compound & symmetry & system & theory & remark & result \\
\hline
La8IrAs3Te4 & R-3m, rhombohedral & - & r2SCAN+rVV10 & - & maximum ρλ over the transport axes 52.1 ×10⁻¹⁶ Ω m²; current spin polarization -30 % \\
CsCl-type LaAg & Pm-3m & - & optB88-vdW & without LO-TO splitting & top zone-centre optical mode 100 1/cm \\
C13H13Cl2CuN3OS & P-1, triclinic & - & r2SCAN+rVV10 & - & net magnetization 0.03 μB per atom \\
BaCdCu2P2 & P-3m1, trigonal & - & WC & doubtful: it includes the strain energy of another functional's geometry & ΔE_f -0.42 eV/atom \\
P substituting for Si at the type-B NiSi2(111)/Si(111) interface & - & 1.95×10¹⁴ per cm² & HSE06 & a lone dopant may differ; an idealized interface; the same calculation in r2SCAN failed its lab check & energy of segregation from the silicon interior to the interface -0.58 eV; dopant energy at the interface relative to that in bulk NiSi2 -0.85 eV; transfer energy from bulk Si to bulk NiSi2 0.26 eV; change in electron barrier height upon doping -0.71 eV \\
Ag3Rh(PO4)2 & C2/m, monoclinic & - & r2SCAN & - & E above hull 2 meV/atom; cohesion energy 4.55 eV/atom; ρ 6.15 g cm⁻³ \\
monolayer ZrS2 on Pb(111) & - & - & r2SCAN+rVV10 & - & unrelaxed work of adhesion 0.528 J m⁻²; interfacial separation d_int 3.02 Å; work function Φ of the contact 3.90 eV; vacuum level change (sheet-covered minus bare surface) 1.36 eV \\
Ti2FeNi9 & P4/mmm, tetragonal & - & LDA & doubtful: it includes the strain energy of another functional's geometry & ΔE_f -0.36 eV/atom \\